## WCu5 (P6322, No. 182)
EAM (force field) results
unit cell volume (Z = 2): 150.1 Å³